BaLaCuTe3 [Cmcm]; r2SCAN+rVV10; electron occupation of the 5p subshell per barium atom: 6.0; VBM-referenced center of mass of the occupied Ba 5p partial DOS: -13.41 eV; electron occupation of the 5d subshell per lanthanum atom: 2.0; electron occupation of the 4f subshell per lanthanum atom: 0.2; VBM-referenced center of mass of the occupied La 4f partial DOS: -1.22 eV; electron occupation of the 3d subshell per copper atom: 9.8
HgTi(AsO4)2 [C2/m, monoclinic]; DFT (r2SCAN); electron occupation of the 4p subshell per arsenic atom: 1.1; VBM-referenced center of mass of the occupied As 4p partial DOS: -4.83 eV; electron occupation of the 2p subshell per oxygen atom: 5.0; VBM-referenced center of mass of the occupied O 2p partial DOS: -2.57 eV
C14H8ClCuN4 [P2/c, monoclinic]; r2SCAN+rVV10; electron occupation of the 1s subshell per hydrogen atom: 0.6; VBM-referenced center of mass of the occupied H 1s partial DOS: -7.58 eV; electron occupation of the 3p subshell per chlorine atom: 5.6; VBM-referenced center of mass of the occupied Cl 3p partial DOS: -4.08 eV
LaPt10Bi [Pmmm, orthorhombic]; DFT (r2SCAN); electron occupation of the 5d subshell per lanthanum atom: 2.0; occupied La 5d band centre relative to E_F: -3.40 eV; electron occupation of the 4f subshell per lanthanum atom: 0.2; occupied La 4f band centre relative to E_F: -2.18 eV; electron occupation of the 5d subshell per platinum atom: 8.9; occupied Pt 5d band centre relative to E_F: -3.34 eV
Rb4LiNp3O12 [I4/mmm, tetragonal]; r2SCAN+U; electron occupation of the 4p subshell per rubidium atom: 5.9; VBM-referenced center of mass of the occupied Rb 4p partial DOS: -8.68 eV; electron occupation of the 6d subshell per neptunium atom: 1.7; VBM-referenced center of mass of the occupied Np 6d partial DOS: -3.02 eV; electron occupation of the 5f subshell per neptunium atom: 3.6; VBM-referenced center of mass of the occupied Np 5f partial DOS: -1.50 eV
CeEuAgTe3 [Cmcm, orthorhombic]; r2SCAN+rVV10; electron occupation of the 4d subshell per silver atom: 9.8; VBM-referenced center of mass of the occupied Ag 4d partial DOS: -5.05 eV; electron occupation of the 5d subshell per cerium atom: 1.9; electron occupation of the 4f subshell per cerium atom: 1.3; VBM-referenced center of mass of the occupied Ce 4f partial DOS: -0.49 eV; electron occupation of the 5d subshell per europium atom: 1.4
Sr2AuZn3Ge4 [P-4m2, tetragonal]; DFT (r2SCAN); electron occupation of the 5d subshell per gold atom: 9.7; occupied Au 5d band centre relative to E_F: -4.94 eV; electron occupation of the 3d subshell per zinc atom: 10; occupied Zn 3d band centre relative to E_F: -7.62 eV; electron occupation of the 4s subshell per germanium atom: 1.7; occupied Ge 4s band centre relative to E_F: -8.45 eV
Rb2NaMgF6 [Fm-3m, cubic]; DFT (r2SCAN); electron occupation of the 4p subshell per rubidium atom: 6.0; occupied Rb 4p band centre relative to E_F: -6.55 eV; electron occupation of the 2p subshell per fluorine atom: 5.7; occupied F 2p band centre relative to E_F: -0.98 eV
NiCuSi [P6_3/mmc, hexagonal]; DFT (r2SCAN); electron occupation of the 3d subshell per nickel atom: 9.0; occupied Ni 3d band centre relative to E_F: -2.77 eV; electron occupation of the 3d subshell per copper atom: 9.7; occupied Cu 3d band centre relative to E_F: -3.98 eV; electron occupation of the 3p subshell per silicon atom: 3.2; occupied Si 3p band centre relative to E_F: -5.07 eV
C16H22N2O5 [P1]; r2SCAN+rVV10; electron occupation of the 2p subshell per nitrogen atom: 3.9; VBM-referenced center of mass of the occupied N 2p partial DOS: -5.37 eV
Yb7Ni4Sn13 [P4/m, tetragonal]; DFT (r2SCAN); electron occupation of the 5s subshell per tin atom: 1.3; occupied Sn 5s band centre relative to E_F: -7.54 eV; electron occupation of the 5p subshell per tin atom: 2.7; occupied Sn 5p band centre relative to E_F: -2.87 eV
CuPtCl4 [C2/c]; r2SCAN+U+rVV10; electron occupation of the 3d subshell per copper atom: 9.4; VBM-referenced center of mass of the occupied Cu 3d partial DOS: -4.10 eV; electron occupation of the 5d subshell per platinum atom: 8.6; VBM-referenced center of mass of the occupied Pt 5d partial DOS: -1.78 eV; electron occupation of the 3p subshell per chlorine atom: 5.4; VBM-referenced center of mass of the occupied Cl 3p partial DOS: -3.40 eV
C15H13Cl2NO2 [P-1, triclinic]; r2SCAN+rVV10; electron occupation of the 2p subshell per carbon atom: 2.7; VBM-referenced center of mass of the occupied C 2p partial DOS: -5.34 eV; electron occupation of the 1s subshell per hydrogen atom: 0.7; VBM-referenced center of mass of the occupied H 1s partial DOS: -6.03 eV; electron occupation of the 2p subshell per oxygen atom: 4.4; VBM-referenced center of mass of the occupied O 2p partial DOS: -4.65 eV
Ti2NiGa [P4/mmm]; DFT (r2SCAN); electron occupation of the 4p subshell per gallium atom: 2.5; occupied Ga 4p band centre relative to E_F: -3.31 eV
TiNbSnC [P-3m1]; DFT (r2SCAN); electron occupation of the 3d subshell per titanium atom: 2.8; occupied Ti 3d band centre relative to E_F: -2.58 eV; electron occupation of the 4d subshell per niobium atom: 4.2; occupied Nb 4d band centre relative to E_F: -3.31 eV; electron occupation of the 5s subshell per tin atom: 1.4; occupied Sn 5s band centre relative to E_F: -7.93 eV
Na2CuAs [Cmcm, orthorhombic]; DFT (r2SCAN); electron occupation of the 3d subshell per copper atom: 9.8; VBM-referenced center of mass of the occupied Cu 3d partial DOS: -2.38 eV; electron occupation of the 4s subshell per arsenic atom: 1.7; VBM-referenced center of mass of the occupied As 4s partial DOS: -10.37 eV; electron occupation of the 4p subshell per arsenic atom: 4.6; VBM-referenced center of mass of the occupied As 4p partial DOS: -2.02 eV
C21H14F2OS [P2_1, monoclinic]; r2SCAN+rVV10; electron occupation of the 2p subshell per carbon atom: 2.8; VBM-referenced center of mass of the occupied C 2p partial DOS: -5.29 eV; electron occupation of the 1s subshell per hydrogen atom: 0.7; VBM-referenced center of mass of the occupied H 1s partial DOS: -6.27 eV; electron occupation of the 2p subshell per oxygen atom: 4.1; VBM-referenced center of mass of the occupied O 2p partial DOS: -5.77 eV
V2CrGe [P4_2/mmc, tetragonal]; DFT (r2SCAN); electron occupation of the 4p subshell per germanium atom: 3.2; occupied Ge 4p band centre relative to E_F: -3.82 eV
Sc5TiAl4 [P4/mmm, tetragonal]; DFT (r2SCAN); electron occupation of the 3d subshell per scandium atom: 2.0; occupied Sc 3d band centre relative to E_F: -1.59 eV; electron occupation of the 3d subshell per titanium atom: 2.9; occupied Ti 3d band centre relative to E_F: -0.87 eV; electron occupation of the 3p subshell per aluminum atom: 2.4; occupied Al 3p band centre relative to E_F: -2.54 eV
ordered PbZr0.6Ti0.4O3 [R3m, rhombohedral]; DFT (r2SCAN); electron occupation of the 6s subshell per lead atom: 1.8; VBM-referenced center of mass of the occupied Pb 6s partial DOS: -5.48 eV; electron occupation of the 6p subshell per lead atom: 0.9; VBM-referenced center of mass of the occupied Pb 6p partial DOS: -2.96 eV; electron occupation of the 4d subshell per zirconium atom: 1.8; VBM-referenced center of mass of the occupied Zr 4d partial DOS: -3.35 eV
NH4CoPO4·H2O [Pnma, orthorhombic]; r2SCAN+U+rVV10; electron occupation of the 3p subshell per phosphorus atom: 1.1; VBM-referenced center of mass of the occupied P 3p partial DOS: -5.82 eV; electron occupation of the 2p subshell per oxygen atom: 5.1; VBM-referenced center of mass of the occupied O 2p partial DOS: -3.99 eV
AgAu4Sb [Cmmm]; DFT (r2SCAN); electron occupation of the 5p subshell per antimony atom: 3.4; occupied Sb 5p band centre relative to E_F: -4.48 eV
Sr2LaF7 [P3m1, trigonal]; DFT (r2SCAN); electron occupation of the 5d subshell per lanthanum atom: 0.9; VBM-referenced center of mass of the occupied La 5d partial DOS: -2.78 eV; electron occupation of the 4f subshell per lanthanum atom: 0.2; VBM-referenced center of mass of the occupied La 4f partial DOS: -2.00 eV; electron occupation of the 2p subshell per fluorine atom: 5.7; VBM-referenced center of mass of the occupied F 2p partial DOS: -1.59 eV
Pd2NiGa [Fmmm, orthorhombic]; DFT (r2SCAN); electron occupation of the 4p subshell per gallium atom: 2.2; occupied Ga 4p band centre relative to E_F: -4.03 eV